First-principles data

| Formula | Symmetry | Theory | Result |
|---|---|---|---|
| Na5Mn3Sb2O10 | P1 | r2SCAN+U | cell volume V (40 atoms) 480.4 Å³ |
| Li2LaOs2O7 | Cmc2_1 | r²SCAN | unit-cell volume 545.3 Å³; number of formula units Z 4 |
| Ru2O2IBr3 | P1 | r2SCAN+rVV10 | cell volume V (8 atoms) 172.2 Å³; volume per atom 21.52 Å³ |
| MgHf3O4 | Pm-3m | MACE-MPA-0 (machine-learned potential) | conventional cell volume 89.69 Å³; number of atoms in the cell 8; volume per atom 11.21 Å³ |
| GaBPAs | R3m | LDA | unit cell volume (hexagonal axes, Z = 3) 199.3 Å³ |
| Cs2KRhCl6 | Fm-3m | GGA-PBEsol | unit cell volume (Z = 4) 1165 Å³ |
| Ti | Cccm | r²SCAN | volume of the conventional unit cell 206.3 Å³; number of atoms in the cell 12 |
| LaCoO3 | Imma | r²SCAN | unit cell volume (20 atoms) 220.2 Å³ |
| Fe3S | I-4 | GGA-PBEsol | cell volume V (Z = 8) 340.5 Å³ |
| CsPuTe2 | R-3m | r2SCAN+rVV10 | cell volume (hexagonal axes, Z = 3) 490.7 Å³; volume per atom 40.89 Å³ |
| Co3Te8 | R-3 | r2SCAN+rVV10 | unit cell volume (hexagonal axes) 758.3 Å³; number of formula units Z 3; volume per atom 22.98 Å³ |
| RbCdSbBr5Cl | P1 | r²SCAN | conventional cell volume 333.0 Å³; number of atoms in the cell 9 |
| Zn3BeN2O | P4/mmm | HISS | unit cell volume 70.16 Å³; number of formula units Z 1 |
| BaMgAuGa2 | Imm2 | PET-OMat-S (machine-learned potential) | volume of the unit cell 244.1 Å³; number of formula units Z 2; volume per atom 24.41 Å³ |
| W4AlIn3O16 | P-1 | GGA-PBEsol | conventional cell volume 279.3 Å³; number of formula units Z 1 |
| AgCu2AsTe4 | I-42m | r²SCAN | unit-cell volume 447.8 Å³; number of atoms in the cell 16 |